We ran r²SCAN+rVV10 on C9H6BrClS (P21/c) and found that its average Bader volume per C atom is 10.2 Å3, its average Bader volume per H atom is 6.2 Å3, its average Bader volume per S atom is 24.6 Å3, its average Bader volume per Br atom is 35.7 Å3 and its average Bader volume per Cl atom is 29.9 Å3.
When SnTa₄Se₈ (P6₃/mmc, hexagonal) is calculated with r2SCAN meta-GGA, the average Bader volume per Sn atom is 25.9 Å3, the average Bader volume per Ta atom is 14.4 Å3 and the average Bader volume per Se atom is 28.8 Å3.